1. HoO₆RhSr₃ (R3̄c), temp. 600 K: DFT (r2SCAN) κL along a 2.3 W/(m K), κ_lat (b axis) 2.3 W/(m K), lattice thermal conductivity κl in the c direction 3.9 W/(m K)
2. GeSc₅Te₄ (I4/m): r²SCAN+rVV10 photon-energy span of the hyperbolic band 0.00 eV, metric chroma (C*) 2, lightness in CIE L*a*b* colour space 65.1, colour coordinate a* -2, b* value 1, minimum plasma energy over polarizations 3.09 eV
3. FePd₅Pt₆ (Immm): DFT (r2SCAN) average QTAIM charge of Fe 1.02 e, average QTAIM charge of Pd 0.09 e, average QTAIM charge of Pt -0.24 e
4. In₂OSc₆ (Fm3̄m): DFT (r2SCAN) bulk modulus B 82 GPa
5. Cs₂Te₃ (Cmc2₁), Sb_Te center, 4a site (0, 0.28, 0.65), most favorable growth conditions for the defect: r²SCAN+rVV10 with HSE06 band edges E_form (EF at midgap) 0.47 eV
6. Cu₂O (Pn3̄m), Mg_Cu–V_O complex: hybrid DFT (HSE06) (remark: the host may rearrange around Mg_Cu(-1)) association energy (> 0 is attractive) for n-type limit, EF = Ec 0.40 eV
7. La2Zn3Si6 (Cmcm): DFT (r2SCAN) C44 67.3 GPa, C55 44.8 GPa, C66 65.5 GPa
8. Fe₃O₁₂Si₄ (P1̄): r²SCAN+U ρ_calc 3.38 g/cc, energy above the lowest-energy combination of other phases 33 meV/atom